Computed values

- tetragonal AgHf (space group P4/nmm): phonons alone in r2SCAN, at 300 K r2SCAN electron mean free path at room temperature 8.6 nm